Calculated properties

Q: What does PBEsol give for Y substituting for La in KLaS2 (space group R-3m) (1 in 7)?
A: The substitution energy E_sub is 0.04 eV.

Task: estimate the r²SCAN with HSE06 band edges result for Ni on Zr's site in MgZrN2 (space group I41/amd) (remark: further charges may be stable).
Answer: trap level E_t − E_v (0/-1) 0.82 eV, trap depth E_c − E_t (0/-1) 0.78 eV, trap level E_t − E_v (-1/-2) 0.93 eV and trap depth E_c − E_t (-1/-2) 0.66 eV

Q: What does r2SCAN give for Mg3Ni4ScTi8O24 (space group R-3)?
A: The maximum magnetic moment on an individual atom is 1.57 Bohr magnetons, the μ_0M_s is 0.20 T, the magnitude of the spin polarisation P at the Fermi energy is 100 % and the energy change from FM to the most stable non-FM ordering is 6 meV per magnetic atom.

Q: What does r2SCAN give for Sr3Rh4Zn2 (space group C2/m)?
A: The mean Bader basin volume V_Bader of Sr is 20.0 Å^3, the mean Bader basin volume V_Bader of Rh is 25.4 Å^3 and the mean Bader basin volume V_Bader of Zn is 18.8 Å^3.

Task: estimate the r²SCAN+rVV10 result for C6H34B20N2O2 (space group P-1).
Answer: mean Bader basin volume V_Bader of C 9.5 Å^3, mean Bader basin volume V_Bader of H 8.3 Å^3, mean Bader basin volume V_Bader of B 7.1 Å^3, mean Bader basin volume V_Bader of O 17.2 Å^3 and mean Bader basin volume V_Bader of N 14.0 Å^3

Task: estimate the r2SCAN result for ordered Hf0.25Ti0.75C (space group R-3m).
Answer: bulk modulus K 255 GPa

Task: estimate the r²SCAN+U result for CrP3O9 (space group P21/c) (remark: without LO-TO splitting).
Answer: ω_max(Γ) 1331 1/cm

Task: estimate the r2SCAN result for InRuO4 (space group P2/c) (absolute temperature 300 K).
Answer: a-axis phonon thermal conductivity κ_ph 13 W m⁻¹ K⁻¹, lattice thermal conductivity along the b axis 12 W m⁻¹ K⁻¹ and phonon thermal conductivity parallel to c 17 W m⁻¹ K⁻¹